DFT results

With r2SCAN shifted to the HSE06 gap, we obtain for tetragonal SrCuSeF [P4/nmm] a no(589 nm) of 2.51 and an index of refraction along c at a wavelength of 589 nm of 2.31. With DFT (r2SCAN), we obtain for tetragonal Ta7Pt [I4/mmm] (uniaxially strained by -1.5% along [100]) a unit-cell edge length c of 13.24 Å, a crystallographic density Dx of 17.42 g/cm3, a ⟨dNN⟩ of 2.796 Å, a d_min(Pt–first shell) of 2.813 Å, a distance from Pt to its farthest first-shell neighbor of 2.846 Å and an avg. transverse strain εT of 0.537 %.